Ta4N5(100) [I4/m]/Cu(100) [Fm-3m] interface, fit 4 by r2SCAN+rVV10 -> W_sep 2.31 J/m^2, shortest interatomic distance across the interface 1.94 Å, ΔΦ (film relative to the substrate) -1.25 eV
Rh2Sb (Pnma) by PBEsol with spin–orbit coupling -> phonon cutoff energy 30 meV
Ca3Zn2In4 (C2/m) by r2SCAN -> reflectance dip wavelength 420 nm, dip reflectance 52 %
Mo3Ir (Pm-3n) by SCAN -> DOS within ~0.2 eV of EF 0.975 states/eV per atom
Ho3Mn3Ga2Si (P-62m) by r2SCAN -> 4p orbital population per Ga atom (occupied states) 2.7, DOS-weighted average of E − EF over occupied Ga 4p states -1.75 eV, 3p orbital population per Si atom (occupied states) 3.5, DOS-weighted average of E − EF over occupied Si 3p states -3.04 eV
Mg3TaRh4 (Pmmm) by r2SCAN -> L* value 78, CIELAB a* (+ red, − green) 0.00, b* coordinate in CIELAB colour space 3, C*ab 3
NdAlGe (I41md) by vdW-DF-cx -> ΔEf -0.74 eV atom⁻¹
Zr6RuBr15 (Im-3m) by r2SCAN+rVV10 -> Drude plasma frequency 0.97 eV, rms band velocity at the Fermi level 1.42 ×10⁵ m/s, product of electrical resistivity ρ and carrier mean free path λ 78.7 ×10⁻¹⁶ Ω m², transport spin polarization -94 %
Y2RuIn (P4/mmm), Mössbauer signal from 99Ru nuclei by r2SCAN -> ruthenium isomer shift referenced to metallic ruthenium -0.13 mm/s, Mössbauer quadrupole coupling of ruthenium 0.37 mm/s, electric field gradient Vzz at Ru 4.78 ×10²¹ V/m², EFG asymmetry parameter η at the Ru site 0.00
Ti4PdPtNi2Si4 (Pm) by TPSS -> hole effective mass mh* harmonically averaged over directions 1.216 m0
CaPrSe2 (P4/mmm) by r2SCAN (remark: 4f moments left out) -> magnetization M 0.00 Bohr magnetons per atom
Rb2Li2TiSe4 (P42/mcm) by r2SCAN+rVV10 -> calculated VBM–CBM gap 2.03 eV